[r2SCAN] PrSi2P6 [Cmc2_1, #36] (remark: 4f levels left out): computed least direct gap = 1.09 eV
[HSE06] MgMnF6 [P-31c]: computed least direct gap = 5.39 eV
[HSE06] Tl2HBr3 [C2/c, #15]: computed least direct gap = 3.31 eV, computed band gap with spin-orbit coupling = 3.05 eV, computed least direct gap with spin-orbit coupling = 3.05 eV
[GW (G₀W₀@r2SCAN)] Au2S [Pn-3m, #224]: computed least direct gap = 3.32 eV, quasiparticle weight at valence top = 0.77, quasiparticle weight at conduction bottom = 0.82, computed band gap with spin-orbit coupling = 2.88 eV, computed least direct gap with spin-orbit coupling = 2.88 eV
[r2SCAN+rVV10] BaAg2SnTe3S [P1, #1]: computed least direct gap = 0.33 eV, computed band gap with spin-orbit coupling = 0.35 eV
[HSE06] Ca3VI8 [R-3m, #166]: computed least direct gap = 3.92 eV, computed band gap with spin-orbit coupling = 3.89 eV
[HSE06] Mg2GeSe4 [Pnma, #62]: computed least direct gap = 2.57 eV, computed band gap with spin-orbit coupling = 2.36 eV [experiment: band gap 2.02 eV (orthorhombic, single crystal)]
[HSE06] HoYCBr2 [P3m1, #156] (remark: 4f levels left out): computed least direct gap = 1.62 eV
[HSE06] CdInCrO4 [Imma, #74]: computed least direct gap = 2.92 eV
[r2SCAN] Rb3Ca2VMo2O12 [C2]: computed least direct gap = 3.46 eV
[HSE06] BeF2 [P42/nmc]: computed least direct gap = 11.26 eV
[HSE06] Tl3DySc2S6 [C2/m, #12] (remark: 4f levels left out): computed least direct gap = 2.24 eV, computed band gap with spin-orbit coupling = 1.44 eV, computed least direct gap with spin-orbit coupling = 2.06 eV